Compound & Space group & Theory & Result \\
\hline
AlInS2 & R-3m, #166 & r2SCAN & conventional cell volume (hexagonal axes) 244.8 Å³; number of formula units Z 3 \\
EuNi4B & P6/mmm & PBE+U & conventional cell volume (Z = 2) 155.2 Å³ \\
Ga8InRu3Y3 & Pm-3m, #221 & r2SCAN & conventional cell volume (15 atoms) 264.4 Å³ \\
cadmium(II) iodide & R-3m, #166 & r2SCAN+D3(BJ) & conventional cell volume (hexagonal axes, 18 atoms) 650.5 Å³ \\